Simulation summary

- CsMn4Cl9 (I41/a): r²SCAN+U+rVV10 largest magnetic moment from the spin density integrated over an atomic sphere 4.44 μ_B, total energy of the lowest non-AM ordering minus that of the lowest AM ordering -0.4 meV per magnetic atom
- cubic CdSe (100)/cubic CuI (100) stack, coincidence cell 2: r²SCAN+rVV10 W_sep 1.27 J m-2, smallest atom-to-atom distance between the two slabs 2.35 Å, interface dipole potential step 0.02 eV
- HfO4Ti (P21212), at a temperature of 600 K: r2SCAN meta-GGA lattice thermal conductivity along the a axis 2.8 W/(m·K), b-axis lattice thermal conductivity 3.6 W/(m·K), lattice part of the thermal conductivity along c 2.0 W/(m·K)
- O4Sc4Se3 (Amm2): r²SCAN + spin-orbit coupling (remark: The undoped crystal's own electrons and holes change the coefficient by 10 μV/K or more up to 10¹⁸ per cm³ at 900 K, and the second set's often at heavier doping and lower temperature too. Those values hang on the gap, and on giving electrons and holes the same relaxation time. r2SCAN usually makes a gap too narrow. HSE06 gives these bands a gap of 1.39 eV) a-axis Seebeck coefficient αa (undoped, T = 600 K) -431 uV/K, a-axis Seebeck coefficient αa (undoped, T = 900 K) -216 uV/K, b-axis Seebeck coefficient αb (undoped, T = 900 K) 525 uV/K